First-principles data

1. monoclinic Au4Ag2Cd2Sn (space group C2/m, monoclinic): PET-OMat-S (machine-learned potential) (remark: doubtful: the cell and its end members may not have kept one structure) energy of mixing from Au4Ag2Cd3 and Au4Ag2Sn3 in the C2/m structure 4.545 meV/atom